Computed values

Compound	Space group	System	Method	Remark	Result
RhGeTe	Pbca	fluorine on the tellurium site	r2SCAN with HSE06 band edges	further charges may be stable	(+1/0) donor level above the valence band 0.65 eV; (+1/0) donor level below the conduction band 0.01 eV
Pb3ZrTi2O9	Pmm2	Tl on Pb's site, site 2g at 0 0.33 0.0	DD-RSH-CAM	-	(+1/-1) transition level above the valence band 1.04 eV; (+1/-1) transition level below the conduction band 2.91 eV
Ag₂GeTe₂S	Cmc2₁	fluorine on the tellurium site	r2SCAN+rVV10 with HSE06 band edges	-	(+1/-1) transition level above the valence band 0.29 eV; (+1/-1) transition level below the conduction band 0.39 eV
NaCdAs	Pnma	carbon on the arsenic site	r2SCAN with HSE06 band edges	-	(0/-1) acceptor level above the valence band 0.04 eV; (0/-1) acceptor level below the conduction band 0.19 eV
LiScO₂ (lithium scandium oxide)	I4₁/amd	scandium monovacancy	HSE06	-	(+1/-3) transition level above the valence band 1.39 eV; (+1/-3) transition level below the conduction band 4.37 eV
m-zirconium(IV) oxide	-	defect pair of silicon on the zirconium site and nitrogen on the oxygen site	HSE06	-	(+3/+2) triple donor level above the valence band 2.14 eV; (+3/+2) triple donor level below the conduction band 3.07 eV; (+2/-1) transition level above the valence band 2.26 eV; (+2/-1) transition level below the conduction band 2.95 eV
La₃ONS₂	C2/m	carbon on the oxygen site	r2SCAN with HSE06 band edges	further charges may be stable	(+4/+2) transition level above the valence band 1.70 eV; (+4/+2) transition level below the conduction band 1.22 eV; (+2/+1) double donor level above the valence band 2.20 eV; (+2/+1) double donor level below the conduction band 0.73 eV; (+1/-1) transition level above the valence band 2.30 eV; (+1/-1) transition level below the conduction band 0.63 eV
BeTe	F-43m	interstitial Be	HSE06	-	(+2/+1) double donor level above the valence band 1.23 eV; (+2/+1) double donor level below the conduction band 1.46 eV; (+1/0) donor level above the valence band 1.74 eV; (+1/0) donor level below the conduction band 0.95 eV; (0/-2) transition level above the valence band 1.92 eV; (0/-2) transition level below the conduction band 0.78 eV
wurtzite aluminium nitride	-	defect pair of germanium on the aluminum site and boron on the aluminum site	r²SCAN	-	(+1/-1) transition level above the valence band 3.87 eV
LiGaW₂O₈	P2/c	hydrogen at an interstitial site	r2SCAN with HSE06 band edges	further charges may be stable	(+1/0) donor level above the valence band 3.76 eV; (+1/0) donor level below the conduction band 0.92 eV
stannite Ag₂CdSnS₄	-	antimony on the tin site	r2SCAN+rVV10 with HSE06 band edges	-	(+1/0) donor level above the valence band 0.94 eV; (+1/0) donor level below the conduction band 0.37 eV
Na₃SmBr₆	R3̄	zirconium on the samarium site	r2SCAN+rVV10 with HSE06 band edges	4f levels left out	(+1/0) donor level above the valence band 3.31 eV; (+1/0) donor level below the conduction band 2.28 eV; (0/-1) acceptor level above the valence band 4.77 eV; (0/-1) acceptor level below the conduction band 0.82 eV
YBiO₃	R3c	fluorine on the oxygen site	HSE06	further charges may be stable	(+1/-1) transition level above the valence band 3.26 eV; (+1/-1) transition level below the conduction band 1.04 eV
Cs₃Tb₂DyS₆	C2/m	magnesium on the terbium site	r2SCAN+rVV10 with HSE06 band edges	4f levels left out	(+1/0) donor level above the valence band 0.54 eV; (+1/0) donor level below the conduction band 2.45 eV; (0/-1) acceptor level above the valence band 0.64 eV; (0/-1) acceptor level below the conduction band 2.35 eV
Mg₃N₂ (trimagnesium dinitride)	Ia3̄	magnesium monovacancy	HSE06	further charges may be stable	(-1/-2) double acceptor level above the valence band 1.47 eV; (-1/-2) double acceptor level below the conduction band 1.29 eV
MgZnSe2	Pmn21	Al on Zn's site	HSE06	-	(+1/0) donor level above the valence band 2.94 eV; (+1/0) donor level below the conduction band 0.04 eV
CaAl₂O(BO₃)₂	R3̄c	silicon on the boron site	DD-RSH-CAM	-	(+1/0) donor level above the valence band 5.26 eV; (+1/0) donor level below the conduction band 4.18 eV; (0/-1) acceptor level above the valence band 7.02 eV; (0/-1) acceptor level below the conduction band 2.41 eV
Ca₂Pt₃O₈	R3̄m	yttrium on the calcium site	HSE06	further charges may be stable	(+1/0) donor level above the valence band 2.04 eV; (+1/0) donor level below the conduction band 0.87 eV
4H-carborundum	-	defect pair of a carbon interstitial and scandium on the silicon site	HSE06	Sc_Si–C_i(+3) can rearrange into a lower defect; Sc_Si–C_i(+3) may not be converged	(+3/+1) transition level above the valence band 0.07 eV; (+3/+1) transition level below the conduction band 3.07 eV
orthorhombic SrSnO3	Pnma	Al on Sn's site	r2SCAN with HSE06 band edges	further charges may be stable	(0/-1) acceptor level above the valence band 1.11 eV; (0/-1) acceptor level below the conduction band 2.42 eV
Bi4V2O11	P-1	V on Bi's site, site 2i at 0.26 0.09 0.35	HSE06	further charges may be stable	(+2/+1) double donor level above the valence band 2.00 eV; (+2/+1) double donor level below the conduction band 1.30 eV; (+1/0) donor level above the valence band 2.50 eV; (+1/0) donor level below the conduction band 0.80 eV
Cu₂Al₂Te₃Se	C2	aluminum-on-copper antisite	r2SCAN+rVV10 with HSE06 band edges	further charges may be stable	(+2/0) transition level above the valence band 1.26 eV; (+2/0) transition level below the conduction band 0.79 eV
α-stannous selenide	Pnma	thulium on the tin site	HSE06	further charges may be stable; 4f levels left out	(+1/0) donor level above the valence band 1.04 eV; (+1/0) donor level below the conduction band 0.00 eV
trirutile-type magnesium ditantalate	-	oxygen monovacancy, 8j, frac. coords. 0.3 0.3 0.32	DD-RSH-CAM	further charges may be stable	(+2/+1) double donor level above the valence band 4.55 eV; (+2/+1) double donor level below the conduction band 1.00 eV; (+1/0) donor level above the valence band 4.85 eV; (+1/0) donor level below the conduction band 0.70 eV